Simulation summary

Within PET-MAD-S 1.6 (machine-learned potential), Cu2AlGaSTe3 (P1) is found to have a unit-cell volume of 199.2 Å³ and a number of formula units Z of 1.
Within r2SCAN+rVV10, C12H17Cl3N2Pd (P-1) is found to have a cell volume (70 atoms) of 722.4 Å³.
inverse Heusler Fe2CoGa was studied in r2SCAN, where its unit-cell volume equals 188.0 Å³, its number of atoms in the cell equals 16 and its volume per atom equals 11.75 Å³.
Hg2Cd3SSe4 (R3m) was studied in PBEsol, where its unit cell volume (hexagonal axes) equals 834.9 Å³ and its number of formula units Z equals 3.
Within r2SCAN, TlBi2 (P63/mmc) is found to have a unit-cell volume of 211.1 Å³ and a number of formula units Z of 2.
V2TiReS8 (vanadium titanium rhenium sulfide) (Pmm2) was studied in rVV10, where its unit-cell volume equals 218.9 Å³ and its number of atoms in the cell equals 12.
Cu2HgTiS4 (copper mercury titanium sulfide) (I-42m) was studied in PBE0, where its unit cell volume equals 326.0 Å³ and its number of atoms in the cell equals 16.
Al3 As1 In3 Sb5 (Pm) was studied in PET-OMAD-S (machine-learned potential), where its unit cell volume (12 atoms) equals 366.4 Å³.